Calculated properties

* TiVO₃ in P1, No. 1: r²SCAN Curie temperature 209 K, mean field temperature 656 K, Curie Weiss temperature -683 K, magnon bandwidth 159 meV
* RbTlV₂Cl₈ in R3̄, No. 148: r2SCAN+U+rVV10 effective density of valence states at 300 K 4.4e+20 per cm³, distance to the next valence band of its spin 0.01 eV, distance to the valence top of the other spin 1.31 eV
* K₂PdC₂ in P3̄m1, No. 164: HSE volume 24.2 Å³ per atom
* YAlSe₃ in Cm, No. 8: r2SCAN+rVV10 hole mass (at 4° from the normal to the bc plane) 0.33 m_e, hole mass (at 4° from c) 3.2 m_e, hole mass (along b) 4.2 m_e
* CaZr₅N₆ in C2/m, No. 12: PET-MAD-S 1.6 (machine-learned potential) lowest optical phonon at the zone centre (negative if imaginary) 143.8 cm⁻¹
* Rb₂YPuTe₄ in P2/m, No. 10: r2SCAN+rVV10 energy above hull 0.0 meV/atom, cohesive energy 4.02 eV/atom, density 5.59 g/cm³, formation energy with spin-orbit coupling -1.539 eV/atom
* K₂HoScS₄ in P2/m, No. 10: HSE (remark: 4f levels left out) calculated band gap 2.97 eV
* Sr₃Pt₄Si₂ in C2/m, No. 12, (001) surface, top layer Pt, then SrSi: r²SCAN surface energy 0.88 J/m²
* YSc(BO₃)₂ in R3̄, No. 148, T = 600 K: r²SCAN cubic forces at classical thermal displacements percent of harmonic 20, four phonon percent of heat carrying phonons scattering 9, tunnelling percent of conductivity 12
* Ag₃Br₂Cl₃ in Cm, No. 8: PET-OMat-S (machine-learned potential) bulk modulus 12 GPa
* RhPd₂Sn in P4/mmm, No. 123: MACE-MPA-0 (machine-learned potential) lowest optical phonon at the zone centre (negative if imaginary) 97.02 cm⁻¹
* silver(I) nitrate in R3c, No. 161, negative charge carriers (e⁻): r2SCAN+SOC Seebeck coefficient at 900 K (doping 1e+18 per cm³) -722 μV/K, Seebeck coefficient at 900 K (doping 1e+19 per cm³) -523 μV/K, Seebeck coefficient at 900 K (doping 1e+20 per cm³) -327 μV/K, Seebeck coefficient at 900 K (doping 1e+21 per cm³) -144 μV/K
* chalcopyrite CuBS₂: derived from the RPA on formation and cohesion (on r2SCAN's orbitals) formation energy per S atom by the RPA -0.98 eV
* Ni2Ge in P63/mmc: r²SCAN width of hyperbolic range 0.15 eV, mean interband ε2 from 800 to 2500 nm 21
* MgZnS₂ in R3m, No. 160: DSH calculated smallest direct gap 4.386 eV
* IGZO in P2/m, No. 10, O vacancy defect neighboring an O vacancy defect, modeled as an ordered alloy: r²SCAN transition level above valence band (+2/0) 1.82 eV
* RuInGa₂ in Pmn2₁, No. 31: HSE calculated least direct gap 1.23 eV
* Cs₂CoF₄ in I4/mmm, No. 139: r2SCAN+U electron density of states mass 27 m_e, effective density of conduction states at 300 K 3.4e+21 per cm³, distance to the next conduction band of its spin 0.82 eV, hole mass 26 m_e, hole density of states mass 14 m_e, effective density of valence states at 300 K 1.3e+21 per cm³
* barium hexafluorostannate in Cmme, No. 67: HSE volume 14.9 Å³ per atom
* junction between germanium and In₀.₁₈₇₅Al₀.₈₁₂₅As₀.₄₃₇₅P₀.₅₆₂₅ grown on GaAs(110): HSE06+SOC hole barrier from the first layer into the second 1.34 eV, calculated first layer's gap 0.711 eV, calculated second layer's gap 2.05 eV
* CaNiAl₆ in P4/mmm, No. 123: r²SCAN reflectance (450 nm) 59 %, reflectance (550 nm) 57 %, reflectance (633 nm) 49 %, reflectance (650 nm) 49 %
* natroxalate (disodium oxalate): HSE calculated least direct gap 5.18 eV
* strontium hexafluorogermanate in Fm3̄m, No. 225: SevenNet-0 (machine-learned potential) lowest optical phonon at the zone centre (negative if imaginary) -40.29 cm⁻¹
* Ag₂PbGeS₂Se₂ in C2, No. 5: r²SCAN volume 24.6 Å³ per atom